According to SevenNet-0 (machine-learned potential), Ti3B2O (C2/c) has a unit cell volume (Z = 4) of 263.6 Å³.
According to PBEsol, Co3Ti2Y (P4/mmm) has a unit-cell volume (6 atoms) of 85.20 Å³.
At the r2SCAN level, zinc-blende HgSe (F-43m) shows a unit-cell volume of 237.5 Å³, a number of formula units Z of 4 and a volume per atom of 29.69 Å³.
According to PBEsol, Sn2Co3Mn3 (P4mm) (remark: not the ground state) has a volume of the unit cell of 105.1 Å³ and a number of atoms in the cell of 8.
According to HSE06, ZnZr2 (C2/m) has a conventional cell volume (6 atoms) of 123.5 Å³.
At the r²SCAN+rVV10 level, PbRhBa (C2/m) shows a conventional cell volume (Z = 4) of 341.0 Å³.
At the r2SCAN level, SnIrMnTi (F-43m) shows a volume of the conventional unit cell (Z = 4) of 238.5 Å³.
According to PBEsol, stishovite (SiO2) (P4_2/mnm) has a unit cell volume (6 atoms) of 47.19 Å³ and a volume per atom of 7.864 Å³.
At the r2SCAN level, Zn2Cu4La (I4/mmm) shows a volume of the conventional unit cell of 214.5 Å³ and a number of atoms in the cell of 14.
According to r²SCAN+D4, NiSO4 (Cmcm) has a cell volume of 252.0 Å³, a number of atoms in the cell of 24 and a volume per atom of 10.50 Å³.
According to r²SCAN+U+rVV10, Co6O7 (C2/m) has a volume of the unit cell of 265.5 Å³ and a number of formula units Z of 2.
According to MS-B86bl, HfIr3 (Pm-3m) has a volume of the conventional unit cell (4 atoms) of 60.15 Å³.
At the HSE06 level, ordered GeSe0.5Te0.5 (R-3m) shows a conventional cell volume (hexagonal axes) of 581.5 Å³ and a number of atoms in the cell of 24.
At the r2SCAN level, trigonal K2GeF6 shows a unit cell volume of 125.7 Å³ and a number of formula units Z of 1.
According to SevenNet-0 (machine-learned potential), W3Ag (Fm-3m) has a unit cell volume (Z = 4) of 263.9 Å³.
At the PET-OMAD-S (machine-learned potential) level, ordered Sn0.625Si0.375 (P-43m) shows a cell volume (8 atoms) of 230.0 Å³.
According to r2SCAN, YB3 (Pmc2_1) has a unit cell volume (32 atoms) of 353.0 Å³.
According to PBEsol, Pd3Se4 (C2/m) has a volume of the conventional unit cell of 264.7 Å³ and a number of formula units Z of 2.
According to MACE-MPA-0 (machine-learned potential), SnGeO4 (Immm) has a unit cell volume of 535.4 Å³, a number of formula units Z of 8 and a volume per atom of 11.15 Å³.
According to r2SCAN, MnCe2N3 (Immm) has a unit cell volume (Z = 2) of 164.9 Å³ and a volume per atom of 13.74 Å³.
According to HSE06, In3SbTe2 (Immm) has a unit cell volume of 349.4 Å³ and a number of atoms in the cell of 12.
At the LDA level, InAgSeS (I2_12_12_1) shows a cell volume V (Z = 4) of 398.1 Å³.
At the PBE level, YNaS2 (R-3m) shows a cell volume V (hexagonal axes) of 275.3 Å³, a number of formula units Z of 3 and a volume per atom of 22.94 Å³.
At the rVV10 level, laitakarite (Bi4Se2S) shows a unit cell volume (hexagonal axes) of 651.4 Å³ and a number of atoms in the cell of 21.